Calculations on AuCuIn2S4 in Fmm2 with r2SCAN yield a Cu-projected ⟨ω_ph⟩ of 109 cm-1, an Au-projected ⟨ω_ph⟩ of 66 cm-1, an In-projected ⟨ω_ph⟩ of 117 cm-1 and a S-projected ⟨ω_ph⟩ of 258 cm-1.

Calculations on Mg6In2N in Fm-3m with r2SCAN yield a Mg-projected ⟨ω_ph⟩ of 211 cm-1, an In-projected ⟨ω_ph⟩ of 91 cm-1 and a N-projected ⟨ω_ph⟩ of 400 cm-1.

With r2SCAN, we obtain for CoGeMg in P4/nmm a Mg-projected ⟨ω_ph⟩ of 228 cm-1, a Co-projected ⟨ω_ph⟩ of 211 cm-1 and a Ge-projected ⟨ω_ph⟩ of 182 cm-1.

With r2SCAN, we obtain for double perovskite O6Sr2UZn a Sr-projected ⟨ω_ph⟩ of 129 cm-1, a Zn-projected ⟨ω_ph⟩ of 161 cm-1, a U-projected ⟨ω_ph⟩ of 172 cm-1 and an O-projected ⟨ω_ph⟩ of 358 cm-1.

Calculations on Ac2NaTe4Tl in P2/m with r²SCAN+rVV10 yield a Na-projected ⟨ω_ph⟩ of 97 cm-1, a Tl-projected ⟨ω_ph⟩ of 47 cm-1, an Ac-projected ⟨ω_ph⟩ of 76 cm-1 and a Te-projected ⟨ω_ph⟩ of 86 cm-1.

Calculations on spherocobaltite (cobalt carbonate) with r²SCAN+U yield a Co-projected ⟨ω_ph⟩ of 203 cm-1, a C-projected ⟨ω_ph⟩ of 1018 cm-1 and an O-projected ⟨ω_ph⟩ of 545 cm-1.

With r2SCAN, we obtain for Ca2LuRuO6 in P21/c a Ca-projected ⟨ω_ph⟩ of 204 cm-1, a Lu-projected ⟨ω_ph⟩ of 140 cm-1, a Ru-projected ⟨ω_ph⟩ of 270 cm-1 and an O-projected ⟨ω_ph⟩ of 409 cm-1.

With r2SCAN, we obtain for BeCdSi2P4 in I-4 a Be-projected ⟨ω_ph⟩ of 442 cm-1, a Cd-projected ⟨ω_ph⟩ of 115 cm-1, a Si-projected ⟨ω_ph⟩ of 354 cm-1 and a P-projected ⟨ω_ph⟩ of 312 cm-1.

Calculations on Ba2O8Pt3 in R-3m with r2SCAN yield a Ba-projected ⟨ω_ph⟩ of 112 cm-1, a Pt-projected ⟨ω_ph⟩ of 192 cm-1 and an O-projected ⟨ω_ph⟩ of 464 cm-1.

With r²SCAN+rVV10, we obtain for Ag2In2TeSe3 in C2 an Ag-projected ⟨ω_ph⟩ of 74 cm-1, an In-projected ⟨ω_ph⟩ of 120 cm-1, a Te-projected ⟨ω_ph⟩ of 111 cm-1 and a Se-projected ⟨ω_ph⟩ of 146 cm-1.

With r2SCAN, we obtain for BiNaO6Sr3 in R-3c a Na-projected ⟨ω_ph⟩ of 210 cm-1, a Sr-projected ⟨ω_ph⟩ of 138 cm-1, a Bi-projected ⟨ω_ph⟩ of 166 cm-1 and an O-projected ⟨ω_ph⟩ of 352 cm-1.

With r²SCAN+U, we obtain for MgO9V4 in P4/n a Mg-projected ⟨ω_ph⟩ of 193 cm-1, a V-projected ⟨ω_ph⟩ of 362 cm-1 and an O-projected ⟨ω_ph⟩ of 448 cm-1.

With r2SCAN, we obtain for TmPO4 in I41/amd a Tm-projected ⟨ω_ph⟩ of 147 cm-1, a P-projected ⟨ω_ph⟩ of 657 cm-1 and an O-projected ⟨ω_ph⟩ of 525 cm-1.

With r²SCAN+rVV10, we obtain for germanium monosulfide (GeS) in P3m1 a Ge-projected ⟨ω_ph⟩ of 138 cm-1 and a S-projected ⟨ω_ph⟩ of 239 cm-1.

With r²SCAN+U, we obtain for A-site-ordered perovskite Co4Cu3O12Y an Y-projected ⟨ω_ph⟩ of 173 cm-1, a Cu-projected ⟨ω_ph⟩ of 288 cm-1, a Co-projected ⟨ω_ph⟩ of 335 cm-1 and an O-projected ⟨ω_ph⟩ of 509 cm-1.

Calculations on FeGa6Ge6Tb4 in Im-3m with r2SCAN yield a Tb-projected ⟨ω_ph⟩ of 97 cm-1, a Fe-projected ⟨ω_ph⟩ of 159 cm-1, a Ga-projected ⟨ω_ph⟩ of 130 cm-1 and a Ge-projected ⟨ω_ph⟩ of 141 cm-1.

Calculations on BiInS3 in P2_1/m with r²SCAN+rVV10 yield a Bi-projected ⟨ω_ph⟩ of 77 cm-1, an In-projected ⟨ω_ph⟩ of 114 cm-1 and a S-projected ⟨ω_ph⟩ of 216 cm-1.

With r2SCAN, we obtain for breathing pyrochlore Cr4CuInS8 a Cu-projected ⟨ω_ph⟩ of 121 cm-1, an In-projected ⟨ω_ph⟩ of 136 cm-1, a Cr-projected ⟨ω_ph⟩ of 231 cm-1 and a S-projected ⟨ω_ph⟩ of 278 cm-1.

With r2SCAN, we obtain for ClHoO4W in C2/m a Ho-projected ⟨ω_ph⟩ of 128 cm-1, a W-projected ⟨ω_ph⟩ of 207 cm-1, an O-projected ⟨ω_ph⟩ of 454 cm-1 and a Cl-projected ⟨ω_ph⟩ of 167 cm-1.

Calculations on CuGdS2 in P2_1/c with r2SCAN yield a Gd-projected ⟨ω_ph⟩ of 104 cm-1, a Cu-projected ⟨ω_ph⟩ of 117 cm-1 and a S-projected ⟨ω_ph⟩ of 244 cm-1.

Calculations on Cl4KTl in I4_1/a with r²SCAN+rVV10 yield a K-projected ⟨ω_ph⟩ of 112 cm-1, a Tl-projected ⟨ω_ph⟩ of 79 cm-1 and a Cl-projected ⟨ω_ph⟩ of 148 cm-1.

Calculations on Cr3InMn2Se8 in R-3m with r2SCAN yield a Mn-projected ⟨ω_ph⟩ of 163 cm-1, an In-projected ⟨ω_ph⟩ of 118 cm-1, a Cr-projected ⟨ω_ph⟩ of 217 cm-1 and a Se-projected ⟨ω_ph⟩ of 151 cm-1.

Calculations on A15 Mo3Sn in Pm-3n with r2SCAN yield a Mo-projected ⟨ω_ph⟩ of 183 cm-1 and a Sn-projected ⟨ω_ph⟩ of 173 cm-1.

With r2SCAN, we obtain for Na6Sn2Zn in C2/m a DOS-weighted average phonon frequency ω_av of 114 cm-1, a Debye temperature from the mean phonon frequency of 218 K, a largest phonon band gap of 33 cm-1, a zero-point energy correction of 21.2 meV per atom and a c_v at 298 K of 0.494 J/(g K).

With r2SCAN, we obtain for cubic barium fluoride in Fm-3m a Ba-projected ⟨ω_ph⟩ of 109 cm-1 and a F-projected ⟨ω_ph⟩ of 217 cm-1.

With r²SCAN+rVV10, we obtain for Ba2CaGa2P4 in C2/m a Ba-projected ⟨ω_ph⟩ of 82 cm-1, a Ca-projected ⟨ω_ph⟩ of 184 cm-1, a Ga-projected ⟨ω_ph⟩ of 157 cm-1 and a P-projected ⟨ω_ph⟩ of 238 cm-1.

Calculations on AlSnSbO6 in P-31c with r2SCAN yield an Al-projected ⟨ω_ph⟩ of 424 cm-1, a Sn-projected ⟨ω_ph⟩ of 204 cm-1, a Sb-projected ⟨ω_ph⟩ of 252 cm-1 and an O-projected ⟨ω_ph⟩ of 502 cm-1.

Calculations on Cr3GaSe8Ti in R3m with r2SCAN yield a Ga-projected ⟨ω_ph⟩ of 171 cm-1, a Cr-projected ⟨ω_ph⟩ of 220 cm-1, a Ti-projected ⟨ω_ph⟩ of 235 cm-1 and a Se-projected ⟨ω_ph⟩ of 156 cm-1.

With r²SCAN+U+rVV10, we obtain for Br9Cs3V2 in P6_3/mmc a Cs-projected ⟨ω_ph⟩ of 53 cm-1, a V-projected ⟨ω_ph⟩ of 218 cm-1 and a Br-projected ⟨ω_ph⟩ of 103 cm-1.

With r2SCAN, we obtain for Th3Ge2 in P4/mbm a Th-projected ⟨ω_ph⟩ of 85 cm-1 and a Ge-projected ⟨ω_ph⟩ of 149 cm-1.

With r2SCAN, we obtain for Al2CaZn2 in I4/mmm a Ca-projected ⟨ω_ph⟩ of 159 cm-1, a Zn-projected ⟨ω_ph⟩ of 145 cm-1 and an Al-projected ⟨ω_ph⟩ of 232 cm-1.

With r2SCAN, we obtain for AlMnNiTi in F-43m a DOS-weighted average phonon frequency ω_av of 259 cm-1, a Debye temperature from the mean phonon frequency of 497 K, a largest phonon band gap of 32 cm-1, a zero-point energy correction of 48.2 meV per atom and a c_v at 298 K of 0.462 J/(g K).